When the (0001) face of YBiO$_3$ in R-3, No. 148 (thickness t = 9.8 Å) is calculated with r2SCAN, the specific surface energy is 0.9 J m⁻².
We ran r2SCAN on the (111) face of ThTi$_2$O$_6$ in C2/c, No. 15 (O-terminated, with O and TiO$_2$ beneath) and found that its specific surface energy is 0.9 J m⁻².
We ran r2SCAN on the (011) face of Bi$_8$SiF$_6$ in P1, No. 1 and found that its specific surface energy is 0.1 J m⁻².
When the (111) face of Mg$_3$Hf$_2$ZrN$_6$ in C2/m, No. 12 (MgHfN$_2$-terminated, with MgZrN$_2$ beneath) is calculated with r2SCAN, the specific surface energy is 2.0 J m⁻².
We ran r²SCAN+rVV10 on the (10-11) surface of Cs6HgO2 in P-31m and found that its specific surface energy is 0.1 J m⁻².
When the (100) face of HfTiCu$_3$ in P4/nmm, No. 129 (thickness t = 9.5 Å) is calculated with HSE06 (remark: doubtful: it includes the strain energy of another functional's geometry), the specific surface energy is 2.1 J m⁻².
When the (001) face of AgCd$_2$AlS$_4$ in I-42m, No. 121 (terminated by half a layer of Cd, with 2 S beneath) is calculated with r2SCAN, the specific surface energy is 0.6 J m⁻².
When the (100) face of ordered Mg$_{0.75}$Zn$_{0.25}$Te in Pmn2$_1$, No. 31 is calculated with r²SCAN+rVV10, the specific surface energy is 0.4 J m⁻².
We ran r²SCAN+rVV10 on the (110) face of MgAl in P4/mmm, No. 123 and found that its specific surface energy is 1.0 J m⁻².
When the (210) face of rock salt PbS (terminated by half a layer of PbS, with PbS beneath) is calculated with r²SCAN+rVV10, the specific surface energy is 0.5 J m⁻².
When the (100) face of NaZnSnAs in P2$_1$2$_1$2$_1$, No. 19 is calculated with r2SCAN (remark: perhaps lowered by a distortion), the specific surface energy is 0.5 J m⁻².
When the (130) face of Hg$_3$Bi$_4$Sb$_2$ in C2/m, No. 12 is calculated with r²SCAN+rVV10, the specific surface energy is 0.3 J m⁻².
When the (211) surface of InAl3P4 in I-42m is calculated with r2SCAN, the specific surface energy is 1.1 J m⁻².
When the (010) face of AuSi in Pnma, No. 62 is calculated with r2SCAN, the specific surface energy is 0.7 J m⁻².
We ran r2SCAN on the (01-11) face of CaAu$_6$Bi$_2$ in P3m1, No. 156 and found that its specific surface energy is 0.7 J m⁻².
We ran r2SCAN on the (100) face of Sc$_2$Mo$_3$O$_{12}$ in Pbcn, No. 60 (O-terminated, with O and MoO beneath) and found that its specific surface energy is 0.4 J m⁻².
When the (001) face of UMn$_2$Ge$_2$ in I4/mmm, No. 139 (terminated by half a layer of U, with Ge beneath) is calculated with r2SCAN, the specific surface energy is 1.4 J m⁻².
When the (100) face of YIrSi$_3$ in I4mm, No. 107 (YIrSi$_3$-terminated, with YIrSi$_3$ beneath) is calculated with r2SCAN, the specific surface energy is 1.3 J m⁻².
We ran r2SCAN on the (10-13) face of CoV$_3$N$_4$ in P6$_3$/mmc, No. 194 and found that its specific surface energy is 2.7 J m⁻².
When the (001) face of ZrMnFe in Imma, No. 74 is calculated with r2SCAN, the specific surface energy is 2.1 J m⁻².
When SnHgCu2Te3Se (1 0 0) in Cm is calculated with r2SCAN, the specific surface energy is 0.3 J m⁻².
When the (211) face of CuAl2-type Ta$_2$Ni in I4/mcm, No. 140 (treated as non-magnetic) is calculated with r2SCAN, the specific surface energy is 2.8 J m⁻².
We ran r2SCAN on the (100) face of BaAl$_4$ in I4/mmm, No. 139 and found that its specific surface energy is 0.8 J m⁻².
We ran r2SCAN on the (010) face of BaMgSi in Pnma, No. 62 (thickness t = 9.5 Å) and found that its specific surface energy is 0.8 J m⁻².
We ran r2SCAN on the (111) face of Pt$_4$Si in P4/nmm, No. 129 and found that its specific surface energy is 1.7 J m⁻².
We ran r²SCAN+rVV10 on the (310) surface of KSbSeS in Cc (remark: may be polar) and found that its specific surface energy is 0.3 J m⁻².
When the (110) face of MgTe in Fm-3m, No. 225 is calculated with r²SCAN+rVV10, the specific surface energy is 0.6 J m⁻².
We ran r2SCAN on the (010) face of Mn$_2$CoSn$_3$ in Cmmm, No. 65 (terminated by half a layer of CoSn, with Sn beneath) and found that its specific surface energy is 1.0 J m⁻².
When the (11-20) face of La$_2$NiCuGe$_2$ in P-6m2, No. 187 (thickness t = 6.2 Å) is calculated with PBEsol, the specific surface energy is 1.4 J m⁻².
When the (103) face of ThCr2Si2-type BaZn$_2$As$_2$ (Zn-terminated, with As beneath) is calculated with r2SCAN, the specific surface energy is 0.5 J m⁻².
When the (111) face of DyNiGe$_2$ in Cmcm, No. 63 (treated as non-magnetic) is calculated with r2SCAN, the specific surface energy is 1.2 J m⁻².
We ran r2SCAN on the (10-10) face of 9R-BaRuO$_3$ and found that its specific surface energy is 1.0 J m⁻².